First-principles data

According to r2SCAN+rVV10 shifted to the HSE06 gap, Sr2GaGeP (#11) has a refractive index n_b at 589 nm of 3.31, a refractive index approximately perpendicular to (001) at a wavelength of 589 nm of 3.12 and a refractive index at 589 nm in a direction 5° from the a axis of 3.86.
According to DFT-r2SCAN, HoAuSn (#186) has a bare Drude plasma energy of 1.69 eV, a lowest of the three principal unscreened plasma energies of 1.12 eV, a lowest plasmon frequency of 13.45 eV, an absorptance averaged over the solar spectrum in the opaque limit of 49 %, a visible transmittance T_vis at a film thickness of 10 nm of 14 % and a spectral extent of optical hyperbolicity of 0.00 eV.
According to PET-OMAD-S (machine-learned potential), Cu2SrSnSe4 (#121) (at a pressure of 4 GPa) has a volume per atom of 22 Å³ per atom.
At the r2SCAN+rVV10 level, P6222 NbGe2(10-11) on P63mc AlN(11-20) shows a shortest distance across the interface of 1.95 Å and an interface dipole (ID) of 0.78 eV.
According to r2SCAN with HSE06 band edges, Tm on Sr's site in SrSc2F8 (C2/m) (in the growth that favours it most) (remark: further charges may be stable) has a formation energy with the Fermi level at midgap of -1.51 eV.
According to DFT-r2SCAN, TiNb4Mo5 (#123) (remark: metallic, and in good metals electrons carry most of the heat) has a Pugh ratio (K/G) of 3.78, a longitudinal sound velocity of 5.66 km/s, a transverse acoustic velocity of 2.50 km/s, an average sound velocity of 2.82 km/s, a T_D of 330 K and a minimum lattice thermal conductivity κ_min of 0.92 W m-1 K-1.
At the DFT-HSE06 level, InBi (I4/m) shows a calculated electronic band gap of 0.0 eV.
According to r2SCAN+U, Cu3ZnNi4O12 (#204) has a saturation magnetic polarisation J_s of 0.19 T and a spin polarization at the Fermi level of 100 %.
According to r2SCAN shifted to the HSE06 gap, Sr2GaSbO6 (Fm-3m) has a direct-transition absorption onset at α = 10 × 10⁴ cm⁻¹ of 5.53 eV, an absorption coefficient at 589 nm from direct transitions of 0.00 per μm and an ideal solar cell efficiency for a 0.5 μm thick absorber with direct absorption only of 0.2 %.
At the DFT-PBEsol level, ordered Sn0.25Si0.75 (#115) (at a pressure of 0.5 GPa) shows a volume per atom of 23 Å³ per atom.
At the r2SCAN + spin-orbit coupling level, holes in Mg2SiO4 (P-3m1) shows a maximum S²σ/τ at 300 K of 6.9 ×10¹⁰ W/(m K² s), a maximum S²σ/τ at 600 K of 12 ×10¹⁰ W/(m K² s) and a maximum S²σ/τ at 900 K of 14 ×10¹⁰ W/(m K² s).
At the r2SCAN+rVV10 level, OsOCl2 (Immm) shows a net magnetic moment μ of 0.0 Bohr magnetons per atom.
According to r2SCAN shifted to the HSE06 gap, orthorhombic perovskite MgTiO3 (Pnma) has a direct-transition absorption onset at α = 1 × 10⁴ cm⁻¹ of 4.09 eV, a calculated blueshift of the absorption onset from the bandgap of 0.10 eV, a direct-transition absorption onset at α = 10 × 10⁴ cm⁻¹ of 4.30 eV, an absorption coefficient at 589 nm from direct transitions of 0.00 per μm and an ideal solar cell efficiency for a 0.5 μm thick absorber with direct absorption only of 0.0 %.
At the r2SCAN + spin-orbit coupling level, CrMn4Co3 (#123) shows a spin magnetization of 1.58 T.
At the r2SCAN + spin-orbit coupling level, holes in RbPt2S3 (R-3m) (remark: The undoped crystal's own electrons and holes change the coefficient by 10 μV/K or more up to 10¹⁸ per cm³ at 900 K, and the second set's often at heavier doping and lower temperature too. Those values hang on the gap, and on giving electrons and holes the same relaxation time. r2SCAN usually makes a gap too narrow. HSE06 gives these bands a gap of 2.07 eV) shows a maximum S²σ/τ at 300 K of 13 ×10¹⁰ W/(m K² s), a maximum S²σ/τ at 600 K of 16 ×10¹⁰ W/(m K² s) and a maximum S²σ/τ at 900 K of 20 ×10¹⁰ W/(m K² s).
According to HSE06 + spin-orbit coupling, n-type carriers in Mg3Sn(CO3)4 (#155) has a thermoelectric power at 600 K and a carrier density of 1e+18 cm⁻³ of -700 μV K⁻¹, a thermoelectric power at 600 K and a carrier density of 1e+19 cm⁻³ of -502 μV K⁻¹, a thermoelectric power at 600 K and a carrier density of 1e+20 cm⁻³ of -307 μV K⁻¹ and a thermoelectric power at 600 K and a carrier density of 1e+21 cm⁻³ of -131 μV K⁻¹.
According to DFT-r2SCAN, SmZrSn (#129) (remark: 4f moments left out) has a maximum local magnetic moment of 0.53 Bohr magnetons, a saturation magnetic polarisation J_s of 0.05 T, an abs((N_↑ − N_↓)/(N_↑ + N_↓)) at E_F of 39 % and a FM stabilisation energy against the most favourable competing order of -5 meV per magnetic atom.
At the DFT-r2SCAN level, NiZn2Al (#59) shows a Ni 3d PDOS at E_F (states/eV/Ni atom) of 0.39, a Zn 3d PDOS at E_F (states/eV/Zn atom) of 0.011 and an Al 3p PDOS at E_F (states/eV/Al atom) of 0.36.
At the DFT-r2SCAN level, an YNi/6H-SiC(000-1) stack shows an interface energy E_int of 1.01 J/m^2.
At the DFT-HSE06 level, BiAlO3 (#99) (at a pressure of 10 GPa) shows a calculated smallest valence-to-conduction band gap at the same k-point of 3.613 eV.
At the DFT-r2SCAN level, In2Sn2O7 (#227) shows a Froehlich coupling parameter of the electron polaron of 1.37, a stabilisation energy of the electron polaron of 68 meV, a polaronic electron mass of 0.24 mₑ, a hole Fröhlich coupling constant of 3.74, a h⁺ polaron binding energy of 193 meV and a h⁺ polaron eff. mass of 3.8 mₑ.
According to r2SCAN+rVV10, Hg2SiTe4 (#82) has a net magnetic moment μ of 0.0 Bohr magnetons per atom.
At the DFT-r2SCAN level, HoPS4 (#142) (at a temperature of 600 K) shows a frequency at which the normalised accumulated lattice thermal conductivity reaches 50% of 29 1/cm and a frequency at which the normalised accumulated lattice thermal conductivity reaches 90% of 64 1/cm.
At the DFT-r2SCAN level, V7Ru (#139) (under uniaxial strain of -1.5% in the [001] direction) shows an average lateral strain of 0.495 %.